{"compound": "Sr2RuH6", "space_group": "Fm-3m", "method": "r²SCAN + spin-orbit coupling", "valence split off energy [eV]": 0.13, "valence spin splitting [meV]": 0.00, "valence spin splitting coefficient α [eV Å]": 0.00, "conduction spin splitting [meV]": 0.00, "conduction spin splitting coefficient α [eV Å]": 0.00}
{"compound": "Na3PtIn3O8", "space_group": "R-3m", "method": "r²SCAN + spin-orbit coupling", "valence split off energy [eV]": 0.35, "valence spin splitting [meV]": 0.00, "valence spin splitting coefficient α [eV Å]": 0.00, "conduction spin splitting [meV]": 0.00, "conduction spin splitting coefficient α [eV Å]": 0.00}
{"compound": "ordered In0.25Al0.75Sb", "space_group": "P-43m", "method": "r²SCAN + spin-orbit coupling", "valence split off energy [eV]": 0.68, "valence spin splitting [meV]": 0.00, "conduction spin splitting [meV]": 0.00}